Simulation summary

[DFT-PBE] CsCuCrSe₃ in Cmcm: formation energy per atom = -0.60 eV per atom
[DFT (r2SCAN)] ZrGe₂ (zirconium digermanide) in Cmcm: calculated density = 7.17 g/cm3, energy relative to competing phases = -43 meV/atom, cohesive energy of the solid = 5.10 eV per atom, N(EF) = 0.26 per eV per atom